Task: estimate the DFT-r2SCAN result for B2 C2 Gd1 (P4/mbm).
Answer: volume of the conventional unit cell 104.7 Å³ and number of formula units Z 2

Q: What does DFT-r2SCAN give for Ca4 O5 S3 Sn2 (Pm)?
A: The volume of the conventional unit cell is 245.1 Å³ and the number of formula units Z is 1.

Task: estimate the DFT-PBEsol result for indium(II) sulfide (Pnma).
Answer: volume of the conventional unit cell (8 atoms) 183.3 Å³

Task: estimate the DFT (LDA) result for Fe1 Na1 O6 Y2 (R-3).
Answer: volume of the conventional unit cell (hexagonal axes) 329.3 Å³, number of atoms in the cell 30 and volume per atom 10.98 Å³

Task: estimate the DFT-r2SCAN result for YCo4B (P6/mmm).
Answer: volume of the conventional unit cell (Z = 2) 147.8 Å³

Task: estimate the r2SCAN+rVV10 result for Br1 Gd2 O4 Sb1 (P4/mmm).
Answer: volume of the conventional unit cell 140.2 Å³ and number of atoms in the cell 8

Q: What does DFT-r2SCAN give for SrCaNH (F-43m)?
A: The volume of the conventional unit cell is 1137 Å³ and the number of atoms in the cell is 64.

Task: estimate the DFT-PBEsol result for Cl6 Cs2 Ga1 Tl1 (Fm-3m).
Answer: volume of the conventional unit cell (Z = 4) 1223 Å³

Q: What does DFT-r2SCAN give for Li5 Pb1 (P-3m1)?
A: The volume of the conventional unit cell is 112.9 Å³ and the number of formula units Z is 1.

Task: estimate the DFT-r2SCAN result for Cd1 In4 S8 Zn1 (F-43m).
Answer: volume of the conventional unit cell (56 atoms) 1256 Å³

Task: estimate the DFT-r2SCAN result for Al3 In2 N1 P4 (R3m).
Answer: volume of the conventional unit cell (hexagonal axes, 30 atoms) 609.0 Å³ and volume per atom 20.30 Å³

Task: estimate the PET-OMat-S (machine-learned potential) result for MgZnO2 (P3m1).
Answer: volume of the conventional unit cell 49.24 Å³ and number of formula units Z 1

Q: What does HSE06+D3 give for Bi2 Ge1 S4 (R-3m)?
A: The volume of the conventional unit cell (hexagonal axes) is 485.5 Å³, the number of atoms in the cell is 21 and the volume per atom is 23.12 Å³.

Task: estimate the SevenNet-l3i5 (machine-learned potential) result for Ag1 Au2 Sn1 (P-6m2).
Answer: volume of the conventional unit cell (4 atoms) 90.56 Å³

Q: What does DFT-PBEsol give for HfGeO4 (Cmmm)?
A: The volume of the conventional unit cell (Z = 2) is 131.1 Å³.

Q: What does PET-OMat-S (machine-learned potential) give for Ga2 Nb1 Sb2 Zr1 (P4mm)?
A: The volume of the conventional unit cell is 124.3 Å³, the number of formula units Z is 1 and the volume per atom is 20.72 Å³.

Q: What does r2SCANh give for C1 F6 Hf2 N2 (I222)?
A: The volume of the conventional unit cell (Z = 2) is 247.7 Å³.

Q: What does DFT-HSE06 give for Cu4Ge (I4/m)?
A: The volume of the conventional unit cell (10 atoms) is 125.6 Å³ and the volume per atom is 12.56 Å³.

Q: What does DFT-r2SCAN give for tetragonal PbTiO3 (P4mm)?
A: The volume of the conventional unit cell is 66.23 Å³, the number of atoms in the cell is 5 and the volume per atom is 13.25 Å³.

Q: What does DFT-r2SCAN give for Ba8 O32 Sr7 Zr1 (P1)?
A: The volume of the conventional unit cell (Z = 1) is 756.5 Å³ and the volume per atom is 15.76 Å³.

Task: estimate the DFT-PBE result for Ag3 Au7 Bi3 Sn2 (P3m1).
Answer: volume of the conventional unit cell 357.0 Å³ and number of atoms in the cell 15

Task: estimate the GFN1-xTB (tight binding) result for Si5 Sn1 (C2/m).
Answer: volume of the conventional unit cell (Z = 4) 562.1 Å³

Q: What does PET-OMat-S (machine-learned potential) give for Ge1 O4 Si1 (P2₁/c)?
A: The volume of the conventional unit cell is 106.4 Å³, the number of formula units Z is 2 and the volume per atom is 8.866 Å³.

Q: What does DFT-r2SCAN give for Pd1 Sm1 Sn1 (Pnma)?
A: The volume of the conventional unit cell is 274.4 Å³ and the number of formula units Z is 4.